Computed values

1. As3B4InPSb (P1): PBEsol Vickers hardness (empirical estimate) 12.73 GPa, longitudinal speed of sound in a polycrystal 6.351 km/s, transverse speed of sound in a polycrystal 3.904 km/s, elastic Debye temperature 508.2 K